First-principles data

At the DFT (r2SCAN) level, PdMg₂Sr [No. 63] shows a net magnetic moment of 0.00 μB per formula unit.
According to DFT (r2SCAN), TaIn₂O₅ [No. 1] has a total magnetic moment of 0.00 μB per formula unit.